Simulation summary

Crystal & Symmetry & System & Functional & Remark & Result \\
\hline
Ba3 N2 O1 Zn1 & P4/mmm & hole carriers & HSE06 + SOC & - & Seebeck coefficient at 900 K and a carrier concentration of 1e+18 cm⁻³ 739 uV/K; Seebeck coefficient at 900 K and a carrier concentration of 1e+19 cm⁻³ 568 uV/K; Seebeck coefficient at 900 K and a carrier concentration of 1e+20 cm⁻³ 373 uV/K; Seebeck coefficient at 900 K and a carrier concentration of 1e+21 cm⁻³ 191 uV/K \\
Pt1 Se2 & R$\bar{3}$m & hole carriers & r2SCAN + SOC & The undoped crystal's own electrons and holes change the coefficient by 10 μV/K or more up to 10¹⁹ per cm³ at 300 K, up to 10²⁰ at 600 K and up to 10²⁰ at 900 K, and the second set's often at heavier doping and lower temperature too. Those values, of which some even have their sign reversed, hang on the gap, and on giving electrons and holes the same relaxation time. r2SCAN usually makes a gap too narrow. HSE06 gives these bands a gap of 0.46 eV & Seebeck coefficient at 900 K and a carrier concentration of 1e+18 cm⁻³ -129 uV/K; Seebeck coefficient at 900 K and a carrier concentration of 1e+19 cm⁻³ -116 uV/K; Seebeck coefficient at 900 K and a carrier concentration of 1e+20 cm⁻³ 19 uV/K; Seebeck coefficient at 900 K and a carrier concentration of 1e+21 cm⁻³ 89 uV/K \\
Ag1 K1 Se1 & P4/nmm & CB electrons & HSE06 + SOC & - & Seebeck coefficient at 900 K and a carrier concentration of 1e+18 cm⁻³ -436 uV/K; Seebeck coefficient at 900 K and a carrier concentration of 1e+19 cm⁻³ -245 uV/K; Seebeck coefficient at 900 K and a carrier concentration of 1e+20 cm⁻³ -92 uV/K \\
Hf1 O3 Sr1 & Cmcm & CB electrons & HSE06 + SOC & - & Seebeck coefficient at 900 K and a carrier concentration of 1e+18 cm⁻³ -621 uV/K; Seebeck coefficient at 900 K and a carrier concentration of 1e+19 cm⁻³ -424 uV/K; Seebeck coefficient at 900 K and a carrier concentration of 1e+20 cm⁻³ -239 uV/K; Seebeck coefficient at 900 K and a carrier concentration of 1e+21 cm⁻³ -113 uV/K \\